B4CN4 (No. 167)
functional: r²SCAN+rVV10, harmonic, at constant volume
lattice specific heat at 298 K in the harmonic approximation (r2SCAN): 86.4 J/(mol K)

InRhGd4 (No. 216)
functional: r2SCAN meta-GGA
formation energy relative to the convex hull: 0.0 meV/atom
energy of cohesion: 4.54 eV/atom
DOS at the Fermi level: 0.74 per eV per atom
unrenormalized Sommerfeld coefficient γ0: 10.56 mJ/(mol K²)
mass per unit volume: 8.63 g/cm3

PtRuMoW (No. 47)
functional: PET-OMAD-S (machine-learned potential)
wavenumber of the lowest-lying optical phonon at the Brillouin zone centre (negative if imaginary): 107.9 cm-1
direction-averaged CLTE at 300 K: 6.251 ×10⁻⁶ K⁻¹
Grüneisen constant γ at 300 K: 2.022
heat capacity at 300 K under constant pressure: 96.08 J/(mol K)
entropy at 298.15 K: 135.84 J/(mol K)

CeFeGeH2 (P63/mmc)
functional: r2SCAN meta-GGA
formation energy relative to the convex hull: 34 meV/atom
energy of cohesion: 3.93 eV/atom
DOS at the Fermi level: 0.44 per eV per atom
unrenormalized Sommerfeld coefficient γ0: 5.20 mJ/(mol K²)
mass per unit volume: 6.87 g/cm3

CuBi2KS4 (No. 36)
functional: r2SCAN meta-GGA
S_vib(50 K): 54.4 J/(mol K)
S_vib(100 K): 131.2 J/(mol K)
S_vib(200 K): 244.0 J/(mol K)
S_vib(298 K): 318.4 J/(mol K)
S_vib(600 K): 453.6 J/(mol K)
S_vib(1000 K): 555.2 J/(mol K)

LaZrSb (I4/mmm)
functional: r²SCAN+rVV10
formation energy relative to the convex hull: 51 meV/atom
energy of cohesion: 5.30 eV/atom
DOS at the Fermi level: 0.76 per eV per atom
unrenormalized Sommerfeld coefficient γ0: 5.37 mJ/(mol K²)
mass per unit volume: 6.97 g/cm3
ΔEf with SOC: -0.963 eV/atom

TiIrP (Pnma)
functional: r2SCAN meta-GGA
formation energy relative to the convex hull: 0.0 meV/atom
energy of cohesion: 6.20 eV/atom
DOS at the Fermi level: 0.20 per eV per atom
unrenormalized Sommerfeld coefficient γ0: 1.38 mJ/(mol K²)
mass per unit volume: 10.84 g/cm3
ΔEf with SOC: -1.119 eV/atom

YScIrZn (F-43m)
functional: r2SCAN meta-GGA
formation energy relative to the convex hull: 85 meV/atom
energy of cohesion: 4.87 eV/atom
DOS at the Fermi level: 0.53 per eV per atom
unrenormalized Sommerfeld coefficient γ0: 5.04 mJ/(mol K²)
mass per unit volume: 8.47 g/cm3
ΔEf with SOC: -0.677 eV/atom

BaNi8As4 (I4/m)
functional: r2SCAN meta-GGA
formation energy relative to the convex hull: 18 meV/atom
energy of cohesion: 4.36 eV/atom
DOS at the Fermi level: 0.63 per eV per atom
unrenormalized Sommerfeld coefficient γ0: 19.4 mJ/(mol K²)
mass per unit volume: 7.83 g/cm3

Al8Cu2RhTi (No. 89)
functional: PBEsol+DMFT
Sommerfeld coefficient: 17.45 mJ/(mol K²)

RhNiY3 (No. 11)
functional: r2SCAN meta-GGA
formation energy relative to the convex hull: 37 meV/atom
energy of cohesion: 5.00 eV/atom
DOS at the Fermi level: 0.70 per eV per atom
unrenormalized Sommerfeld coefficient γ0: 8.25 mJ/(mol K²)
mass per unit volume: 6.18 g/cm3

Nb2Ta3B6 (No. 65)
functional: r2SCAN meta-GGA
formation energy relative to the convex hull: 16 meV/atom
energy of cohesion: 7.56 eV/atom
DOS at the Fermi level: 0.25 per eV per atom
unrenormalized Sommerfeld coefficient γ0: 6.6 mJ/(mol K²)
mass per unit volume: 11.19 g/cm3
ΔEf with SOC: -0.839 eV/atom

Ga2Au3Cu (No. 59)
functional: r2SCAN meta-GGA
formation energy relative to the convex hull: 48 meV/atom
energy of cohesion: 3.42 eV/atom
DOS at the Fermi level: 0.32 per eV per atom
unrenormalized Sommerfeld coefficient γ0: 4.50 mJ/(mol K²)
mass per unit volume: 13.44 g/cm3
ΔEf with SOC: -0.124 eV/atom

ZrCoSi (Pnma)
functional: PBEsol+DMFT
Sommerfeld coefficient: 5.652 mJ/(mol K²)

zinc-blende Si0.5Ge0.5, at 1.5 GPa
functional: PET-OMAD-S (machine-learned potential)
direction-averaged CLTE at 300 K: 3.146 ×10⁻⁶ K⁻¹
Grüneisen constant γ at 300 K: 0.460
heat capacity at 300 K under constant pressure: 21.52 J/(mol K)
entropy at 298.15 K: 25.89 J/(mol K)

Al3RhLi (No. 63)
functional: r²SCAN+rVV10, quasi-harmonic to first order, at constant pressure, with the electrons' part, if any
CP (r²SCAN, T = 300 K): 109.5 J/(mol K)